* monolayer SnSe2 on Ti2CCl2: r2SCAN+rVV10 with HSE06 band edges (remark: this method failed a lab check: a barrier's change between two contacts, against spectra) n-type Schottky barrier 0.202 eV, p-type Schottky barrier 1.233 eV
* (0001) hexagonal Tl2Ba surface (P6_3/mmc), terminated by Tl over Tl: r²SCAN WF 3.75 eV
* Y2AlGe (P21/m): r²SCAN volume per atom 23.9 Å^3/atom
* orthorhombic InMg2CuS4 (Pmn2_1): r²SCAN clamped-ion permittivity ε∞ computed with the r2SCAN functional 5.34
* BSe (P63mc): RPA@r2SCAN energy relative to the R-3m phase 964.5 meV per atom
* orthorhombic ZnPd4La (Cmmm): HSE mean density of states in a window of roughly ±0.2 eV centred on EF 0.251 states/eV per atom
* monoclinic Zn2AgLa2 (C2/m): r²SCAN real relative permittivity (n² − k²) at 633 nm -10, imaginary part of the dielectric function at 633 nm 17
* hexagonal Hf4C3As (P6_3/mmc): r²SCAN absorptive part of the interband relative permittivity at 0.5 eV 13, absorptive part of the interband relative permittivity at 0.75 eV 15, absorptive part of the interband relative permittivity at 1 eV 19, absorptive part of the interband relative permittivity at 1.25 eV 26, absorptive part of the interband relative permittivity at 1.5 eV 31, absorptive part of the interband relative permittivity at 2 eV 11
* HfGeO4 (I41/amd): r²SCAN magnitude of e²qQ/h at the Ge site 33.6 MHz, max. NQR freq. (Ge) 5.60 MHz, O-site Vzz 8.15 ×10²¹ V/m², asymmetry parameter η of the O EFG tensor 0.51, magnitude of e²qQ/h at the O site 5.05 MHz, max. NQR freq. (O) 1.45 MHz
* tetragonal Ta3B2 (P4/mbm): r²SCAN ∂Pa/∂T at constant strain at room temperature 4.2 MPa/K, ∂Pb/∂T at constant strain at room temperature 4.2 MPa/K, ∂Pc/∂T at constant strain at room temperature 3.8 MPa/K
* monoclinic InBr2F (C2/m): r2SCAN+rVV10 shifted to the HSE06 gap refractive index along the b axis at 589 nm 1.79, principal refractive index at 589 nm (axis inclined 46° to c) 1.85, real part of the refractive index at 589 nm with the electric field 28° off the a axis 1.93
* monoclinic P11H3 (Cm): r2SCAN+rVV10 hole effective mass along the b axis 0.29 mₑ, m* of holes at 9° from the normal to (100) 1.5 mₑ, hole eff. mass (9° from c) 4.7 mₑ